Calculated properties

When DyCrO3 (Pnma) is measured, the density is 7850 kg/m³.
Q: What does r²SCAN+U give for orthorhombic dysprosium orthochromite?
A: The density is 7.99 g/cm³ and the energy above competing phases is -67 meV/atom.

Task: estimate the r²SCAN result for Fe2MnSi (space group Fm-3m).
Answer: density 7.49 g/cm³, energy above competing phases 85 meV/atom, cohesive energy 4.49 eV/atom and states at Fermi level 0.58 per eV per atom

Task: estimate the r²SCAN result for Li5PS (space group P6_3/mmc).
Answer: density 1.53 g/cm³, energy above competing phases 18 meV/atom and cohesive energy 3.12 eV/atom

Q: What does r²SCAN give for Ti4Mn3Fe5 (space group P-6m2)?
A: The density is 6.53 g/cm³, the energy above competing phases is 29 meV/atom, the cohesive energy is 4.46 eV/atom and the states at Fermi level is 0.68 per eV per atom.

Q: What does r²SCAN give for yttrium digermanate (space group P-1)?
A: The density is 5.19 g/cm³, the energy above competing phases is 30 meV/atom and the cohesive energy is 6.09 eV/atom.

Task: estimate the r²SCAN+rVV10 result for Zn0.61In0.17Ga0.13Mg0.09O1.15 glass (remark: a learned potential made the glass).
Answer: density 5.602 g/cm³, Young's modulus 103.425 GPa, mean coordination of the cations 4.486, mean bond length 2.014 Å and formation energy -1.765 eV/atom

Task: estimate the r²SCAN result for Y7Zr8VN16 (space group P-1).
Answer: density 6.54 g/cm³, cohesive energy 6.77 eV/atom and states at Fermi level 0.242 per eV per atom

Task: estimate the r²SCAN result for Ni3CdGaGe (space group P-6m2).
Answer: density 8.14 g/cm³, energy above competing phases 30 meV/atom, cohesive energy 3.86 eV/atom and states at Fermi level 0.61 per eV per atom

Task: estimate the r²SCAN result for CuSc2O4 (space group P212121).
Answer: density 4.51 g/cm³, energy above competing phases 116 meV/atom and cohesive energy 6.19 eV/atom

Task: estimate the r²SCAN result for Zn(OH)2·H2O (space group P1).
Answer: density 2.55 g/cm³ and energy above competing phases 33 meV/atom

Q: What does r²SCAN give for Ca2TaTe4 (space group P2/m)?
A: The density is 5.86 g/cm³, the energy above competing phases is 56 meV/atom, the cohesive energy is 4.26 eV/atom and the states at Fermi level is 0.17 per eV per atom.

Q: What does r²SCAN give for YZr2Co2NiSb3 (space group P3m1)?
A: The density is 7.73 g/cm³, the energy above competing phases is 16 meV/atom and the cohesive energy is 4.96 eV/atom.